First-principles data

Calculations on W5RuN6 (No. 187) with MACE-MPA-0 (machine-learned potential) yield a volume of the conventional unit cell of 118.9 Å³ and a number of formula units Z of 1.